RhLuO3 perovskite by DFT (r2SCAN) -> unit-cell volume (20 atoms) 221.2 Å³
In2AuCa in Cmcm by DFT (r2SCAN) -> unit cell volume 378.2 Å³, number of atoms in the cell 16, volume per atom 23.64 Å³
Cd2HgZn2Te5 in R3m by Stillinger-Weber (force field) -> cell volume (hexagonal axes, 30 atoms) 945.6 Å³
AlTlTe2 in I4/mcm by r2SCAN+rVV10 -> conventional cell volume 495.4 Å³, number of formula units Z 4
Na3CsS10 in P21/c by hybrid DFT (HSE06) -> unit cell volume 779.0 Å³, number of formula units Z 2, volume per atom 27.82 Å³
SbTe2 in C2/m by r2SCAN+D4 -> volume of the unit cell 402.8 Å³, number of formula units Z 4, volume per atom 33.57 Å³
TiCuIn in P63/mmc by r2SCAN+SOC -> cell volume V (6 atoms) 99.12 Å³
Hf2ScN3 in P-3m1 by hybrid DFT (HSE06) -> unit cell volume (Z = 1) 68.71 Å³
barium zincate (BaZnO2) in P3121 by PET-MAD-S 1.6 (machine-learned potential) -> unit cell volume 201.3 Å³, number of formula units Z 3
SeTe in C2/m by r2SCAN+D3(BJ) -> conventional cell volume (8 atoms) 242.9 Å³
Pb2Ge3C in Cm by vdW-DF3-opt2 -> unit cell volume 288.9 Å³, number of formula units Z 2
Mo8Nb in I4/mmm by DFT (PBEsol) -> conventional cell volume (Z = 2) 279.4 Å³
tungsten (W) in Im-3m by DFT (r2SCAN) -> unit cell volume (2 atoms) 31.82 Å³
SnIn2ZnP4 in I-4 by DFT (r2SCAN) -> cell volume 386.1 Å³, number of atoms in the cell 16, volume per atom 24.13 Å³
CrBiCa2O6 in Cmc21 by DFT (r2SCAN) -> conventional cell volume (40 atoms) 581.2 Å³
L12 Tl3Y by DFT (r2SCAN) -> unit cell volume 105.1 Å³, number of atoms in the cell 4
La3Ni3Ir in Cmcm by DFT (r2SCAN) -> unit-cell volume (Z = 4) 578.5 Å³, volume per atom 20.66 Å³
V3Sc3N8 in P-6 by DFT (PBEsol) -> unit cell volume (Z = 1) 199.7 Å³, volume per atom 14.26 Å³
CdMgSe2 in P3m1 by MS2 -> unit-cell volume 109.4 Å³, number of formula units Z 1, volume per atom 27.36 Å³
MoVS2Te2 in Cm by rev-vdW-DF2 -> volume of the conventional unit cell (12 atoms) 256.0 Å³
Pt2NiGa in I4/mmm by DFT (r2SCAN) -> conventional cell volume (8 atoms) 110.4 Å³, volume per atom 13.80 Å³
KNa4CuO2Se in P4/mmm by hybrid DFT (HSE06) -> unit cell volume (9 atoms) 188.7 Å³, volume per atom 20.96 Å³
inverse perovskite InSc3C by DFT (PBEsol) -> volume of the conventional unit cell (5 atoms) 91.25 Å³
Ga4P2AsSb in P-42m by DFT (PBE) -> cell volume V 189.5 Å³, number of formula units Z 1, volume per atom 23.68 Å³
CrPt2Cu in I4/mmm by DFT (r2SCAN) -> unit cell volume 111.4 Å³, number of formula units Z 2
ZrGeSi2O8 in P3 by PET-OMAD-S (machine-learned potential) -> volume of the conventional unit cell 225.5 Å³, number of atoms in the cell 12
half-Heusler PtYbSb by rMS-RPBEl -> unit-cell volume (12 atoms) 281.0 Å³, volume per atom 23.42 Å³
Mo2NbW in P2/m by DFT (PBEsol) -> conventional cell volume (4 atoms) 63.54 Å³
Chevrel phase Mo6FeSe8 in R-3 by MACE-MPA-0 (machine-learned potential) -> unit-cell volume (hexagonal axes) 920.2 Å³, number of atoms in the cell 45
TiZrNi2O6 in R3 by PET-OMat-S (machine-learned potential) -> unit cell volume (hexagonal axes) 329.9 Å³, number of formula units Z 3
monoclinic calcium ferrate(IV) by hybrid DFT (HSE06) -> unit-cell volume (Z = 4) 212.0 Å³, volume per atom 10.60 Å³
SnCdPbTe3 in P3m1 by hybrid DFT (HSE06) -> cell volume (6 atoms) 189.1 Å³